DFT results

Crystal  Symmetry  Case  Functional  Remark  Result  lab value
Cu₂F₈KSn  No. 2  -  r2SCAN+U  -  maximum ρλ over the transport axes 688 ×10⁻¹⁶ Ω m²; transport spin polarization -100 %  -
FeGeV₂  No. 131  -  r²SCAN  -  magnetization M 0.40 Bohr magnetons per atom  -
Ge₂Se₃  No. 166  -  vdW-DF-cx  -  magnetization M 0.00 Bohr magnetons per atom  -
O₅Ti₃  No. 12  -  r²SCAN  -  energy above the convex hull 11 meV/atom; cohesive energy 6.75 eV per atom; mass density 4.04 g cm⁻³  cohesive energy 6.5978 eV per atom (monoclinic, 0 K), density 4.24 g/cm³ (monoclinic, X-ray density)
AmF₇K₂  No. 15  -  r²SCAN  -  energy above the convex hull 18 meV/atom; cohesive energy 4.13 eV per atom; mass density 5.09 g cm⁻³; formation energy with SOC -3.185 eV per atom  -
O₉Pt₄V₂  No. 15  -  Boltzmann equation in r2SCAN+U  -  proportion of κ_lat due to intermode phonon tunnelling at 300 K (Boltzmann transport, r²SCAN+U) 3.57 %; mean relative phonon linewidth at 300 K (BTE, r2SCAN+U) 1.12 %  -
quadruple perovskite Mn₇NaO₁₂  No. 204  -  r2SCAN+U  -  lightness in the CIE L*a*b* color space 50; colour parameter a* 5; color parameter b* -3; CIELAB chroma C* 6  -
K₂Li₂SnTe₄  No. 42  +1.2% biaxial strain in the (001) plane  r²SCAN  -  lowest zone-center optical phonon frequency (negative if imaginary) 50.04 1/cm; average ε∞ 5.633; long-wavelength refractive index n∞ averaged over polarisation directions 2.373  -
Cu₂HgPbSe₂Te₂  No. 42  -  HSE  doubtful: it includes the strain energy of another functional's geometry  formation energy -0.24 eV per atom  -
rock-salt HNa (110)  -  terminated by HNa over HNa  r²SCAN  -  calculated energy gap at the surface 3.52 eV  -
CuLi₃S₆U₂  No. 2  -  r²SCAN  -  magnetization M 0.33 Bohr magnetons per atom  -
Hf3V8W  P3m1  -  r²SCAN  -  unscreened Drude plasma energy 2.42 eV; lowest of the three principal unscreened plasma energies 2.19 eV; lowest plasmon frequency 19.78 eV; LSPR quality factor −ε′/ε″ (λ = 633 nm) 0.06; solar absorptance αs (opaque) 36 %; visible light transmission (VLT) through a 10 nm film 13 %  -
LiO₄Pd₂  No. 74  -  r²SCAN  -  Néel point 47 K; T_MFA 62 K; Curie–Weiss temperature -37 K; bandwidth of spin-wave excitations 40 meV; maximum magnon propagation speed 17 km/s; min. magnon speed 11 km/s  -
Al₄Cu₂Rh  No. 65  -  HSE12s+SOC  -  V/N 14.4 Å^3/atom  -
AgLaSc₂  No. 123  -  r²SCAN  -  density of electronic states at εF 1.01 per eV per atom  -
Ti(N3)Cl3  P-1  -  r2SCAN+rVV10  -  elastic constant C44 5.2 GPa; elastic constant C55 11.7 GPa; elastic constant C66 7.4 GPa; elastic constant C14 -0.6 GPa; elastic constant C15 4.3 GPa; elastic constant C16 3.8 GPa  -
Co₅Ga₂Y₂  No. 166  -  r²SCAN  -  mean Bader atomic volume of yttrium 14.8 Å³; mean Bader atomic volume of cobalt 15.2 Å³; mean Bader atomic volume of gallium 14.8 Å³  -
Sr4SnN4  P-1  -  r²SCAN  -  5s-projected electron count per Sn site in the occupied bands 1.1; DOS-weighted average of E − E_VBM over occupied Sn 5s states -7.53 eV; 5p-projected electron count per Sn site in the occupied bands 1.5; DOS-weighted average of E − E_VBM over occupied Sn 5p states -2.57 eV; 2p-projected electron count per N site in the occupied bands 4.6; DOS-weighted average of E − E_VBM over occupied N 2p states -1.18 eV  -
GdH₉Re  No. 194  -  r²SCAN  -  magnitude of e²qQ/h at the Re site 97.2 MHz; frequency of the uppermost Re NQR line 27.7 MHz  -
HMg₄Pt₂  No. 121  -  GGA-PBEsol  -  mass density 7.23 g cm⁻³; decomposition energy (negative if stable) 39 meV/atom; density of states at the Fermi energy 0.20 per eV per atom  -
FeGeRh₂  No. 139  -  r²SCAN  metallic, and in good metals electrons carry most of the heat  ratio of bulk modulus to shear modulus 2.74; longitudinal wave velocity 5.65 km/s; transverse speed of sound 2.80 km/s; Debye-averaged speed of sound 3.14 km/s; Debye temperature θD 393 K; minimum lattice thermal conductivity 1.1 W/mK  -
Br₃IMo₂O₂  No. 1  -  rVV10  doubtful: it relaxed to a cell whose proportions differ from the given one's by over 8%  magnetization M 0.29 Bohr magnetons per atom  -
monoclinic double perovskite NbO₆Sr₂Yb  -  -  r²SCAN  -  formation energy -3.29 eV per atom  -
Y2InN  P63/mmc  -  r²SCAN  -  density of electronic states at εF 0.53 per eV per atom  -